Computed values

r²SCAN gives Ce3W2N6 (I4/mmm) a N(E<sub>F</sub>) of 0.45 per eV per atom.
r²SCAN gives Y<sub>2</sub>NiPt<sub>2</sub> (No. 71) a N(E<sub>F</sub>) of 0.80 per eV per atom.
r²SCAN predicts that CaLa<sub>2</sub>Pt<sub>9</sub> (No. 166) has a N(E<sub>F</sub>) of 0.72 per eV per atom.
r2SCAN+rVV10 predicts that Rb<sub>2</sub>NiMnS<sub>4</sub> (No. 70) has a N(E<sub>F</sub>) of 0.35 per eV per atom.
r²SCAN predicts that LaIr<sub>2</sub>Sb<sub>2</sub> (No. 129) has a N(E<sub>F</sub>) of 0.58 per eV per atom.
r²SCAN predicts that Rb<sub>6</sub>Au<sub>2</sub>S (No. 58) has a N(E<sub>F</sub>) of 0.28 per eV per atom.
r²SCAN gives La<sub>3</sub>CoAl<sub>3</sub>Ge<sub>2</sub> (No. 189) a N(E<sub>F</sub>) of 0.30 per eV per atom.
r²SCAN predicts that La<sub>3</sub>Ga<sub>4</sub>Ge (No. 140) has a N(E<sub>F</sub>) of 0.53 per eV per atom.
r²SCAN gives Cu<sub>5</sub>Ga<sub>4</sub> (No. 2) a N(E<sub>F</sub>) of 0.28 per eV per atom.
r²SCAN predicts that CaYRh2Ga (Imm2) has a N(E<sub>F</sub>) of 0.48 per eV per atom.
r²SCAN predicts that Mo5Sb4 (I4/m) has a N(E<sub>F</sub>) of 0.56 per eV per atom.
r²SCAN gives Y<sub>3</sub>Ge (No. 86) a N(E<sub>F</sub>) of 0.78 per eV per atom.
r2SCAN+rVV10 predicts that VSI (No. 11) has a N(E<sub>F</sub>) of 0.27 per eV per atom.
r²SCAN gives ZrNi<sub>4</sub>Sn (No. 216) a N(E<sub>F</sub>) of 0.83 per eV per atom.
r²SCAN gives MoNi<sub>4</sub>Pd (No. 216) a N(E<sub>F</sub>) of 0.79 per eV per atom.
r²SCAN predicts that Li2Pt (P6/mmm) has a N(E<sub>F</sub>) of 0.22 per eV per atom.
r²SCAN gives Zr2TcTl (P4/mmm) a N(E<sub>F</sub>) of 0.35 per eV per atom.
r²SCAN gives LiPd6Bi (P4/mmm) a N(E<sub>F</sub>) of 0.61 per eV per atom.
r²SCAN gives Mn2Au6Al (P42/mnm) a N(E<sub>F</sub>) of 0.25 per eV per atom.
r²SCAN predicts that MnCuAu4 (C2/m) has a N(E<sub>F</sub>) of 0.35 per eV per atom.
r²SCAN predicts that CoAu<sub>2</sub>Sn<sub>4</sub> (No. 12) has a N(E<sub>F</sub>) of 0.41 per eV per atom.
r²SCAN gives Ca<sub>2</sub>Cu<sub>5</sub>Zn<sub>5</sub> (No. 47) a N(E<sub>F</sub>) of 0.36 per eV per atom.
r2SCAN+U predicts that Sr<sub>2</sub>CoPtO<sub>6</sub> (No. 14) has a N(E<sub>F</sub>) of 0.38 per eV per atom.
r²SCAN predicts that Nb<sub>2</sub>V<sub>2</sub>W<sub>3</sub> (No. 12) has a N(E<sub>F</sub>) of 0.77 per eV per atom.
r²SCAN gives RbPtPb (No. 12) a N(E<sub>F</sub>) of 0.28 per eV per atom.
r²SCAN predicts that BaSr<sub>5</sub>Ag (No. 11) has a N(E<sub>F</sub>) of 0.90 per eV per atom.
r²SCAN predicts that Mn2Ni3Ir3 (Pmmm) has a N(E<sub>F</sub>) of 0.86 per eV per atom.
r2SCAN+U predicts that CdFeTeO<sub>6</sub> (No. 102) has a N(E<sub>F</sub>) of 0.27 per eV per atom.
r²SCAN predicts that Zr<sub>3</sub>PtAu<sub>2</sub>Al<sub>3</sub> (No. 189) has a N(E<sub>F</sub>) of 0.32 per eV per atom.
r²SCAN gives Ni<sub>2</sub>Zn<sub>3</sub>Si (No. 227) a N(E<sub>F</sub>) of 0.28 per eV per atom.
r²SCAN gives TaFeCoNi (No. 47) a N(E<sub>F</sub>) of 0.32 per eV per atom.
r²SCAN predicts that ZrTi2Ni3PdAs4 (Pm) has a N(E<sub>F</sub>) of 0.17 per eV per atom.